Simulation summary

r2SCAN+rVV10 gives NpU2Cs3Se6 (space group C2/m, monoclinic) a magnetic moment of 0.8 μB/atom.

r2SCAN+rVV10 predicts that In2SrSe2S2 (space group Cccm, orthorhombic) has an average second-order on-site IFC of Sr atoms of 59 N/m, an average second-order on-site IFC of In atoms of 153 N/m, an average second-order on-site IFC of Se atoms of 109 N/m and an average second-order on-site IFC of S atoms of 111 N/m.

DFT (r2SCAN) gives GaCr2V3 (space group P4/mmm, tetragonal) a plasma frequency ω_p of 2.55 eV, a v_F,rms of 2.16 ×10⁵ m/s, a ρ·λ of 18.2 ×10⁻¹⁶ Ω m², a lowest Drude plasma frequency of 0.83 eV, a largest principal value of ω_p of 3.06 eV and a ρ × λ (best axis) of 12.6 ×10⁻¹⁶ Ω m².

DFT (r2SCAN) predicts that MgH2F6 (space group C2/c, monoclinic) has a H quadrupolar coupling magnitude of 0.118 MHz and a highest-frequency H NQR line of 0.089 MHz.

DFT (r2SCAN) predicts that the GaP(001)/ScPd3 interface has a specific interfacial energy of 0.48 J/m2.

r2SCAN with HSE06 band edges gives the GaN(0001)/LuB2 interface (remark: this method failed its lab check) an n-type Schottky barrier height of 0.19 eV and a p-type Schottky barrier height of 2.96 eV.

r2SCAN shifted to the HSE06 gap+SOC predicts that Bi2Ca3 (space group R-3c, rhombohedral) has a theoretical absorption onset energy minus bandgap of 0.15 eV, a photon energy hν at the 10 per micron onset of direct absorption of 1.73 eV, a direct optical absorption coefficient α at λ = 589 nm of 33 per μm and a limiting efficiency of a 0.5-micrometre-thick solar cell based on the direct absorption spectrum of 26.7 %.

r2SCAN+rVV10 predicts that C4H6N4O4 (space group P-1, triclinic) has a mean Bader charge on carbon atoms of 1.35 e, a mean Bader charge on hydrogen atoms of 0.52 e, a mean Bader charge on oxygen atoms of -1.07 e and a mean Bader charge on nitrogen atoms of -1.05 e.

r2SCAN with the gap of HSE06, with independent particles predicts that IrRuDyBa3O9 (space group P63mc, hexagonal) has a k (film, λ = 365 nm) of 0.67 and an index of refraction of the film at 365 nm of 1.84.

DFT (r2SCAN) predicts that Ti3Sc (space group P63/mmc, hexagonal) has a spectral reflectance R(λ) at 450 nm of 58 %, a spectral reflectance R(λ) at 550 nm of 58 %, a spectral reflectance R(λ) at 633 nm of 57 % and a spectral reflectance R(λ) at 650 nm of 57 %.

r2SCAN+rVV10 gives Cs2USe2Br2 (space group I4/mmm) a hole effective mass in the ab plane of 10 m0 and a c-axis hole effective mass of 27 m0.

DFT (r2SCAN) predicts that Sn3Si2GeN8 (space group Cm, monoclinic) has a conduction-band effective mass of 0.25 m0.

DFT-PBEsol predicts that W2B3 (space group Imm2, orthorhombic) has a density of electronic states g(E) within roughly 0.2 eV on either side of the Fermi level of 0.260 states/eV per atom.

DFT (r2SCAN) gives a (11-20)-oriented surface of Co17Y2 (space group R-3m, rhombohedral) (2 Co termination above Co) an electron work function of 4.8 eV.

r2SCAN+rVV10 predicts that P-43m Cu3TaS4(110) on Pnma K2SO4(001) has a minimum interfacial distance of 1.94 Å.

hybrid DFT (HSE06) gives Fe6CuBa7F34 (space group C2/m, monoclinic) a magnitude of the largest Fe magnetic moment within atomic spheres of 4.10 μB, a magnitude of the largest Cu magnetic moment within atomic spheres of 0.81 μB and a magnitude of the largest F magnetic moment within atomic spheres of 0.10 μB.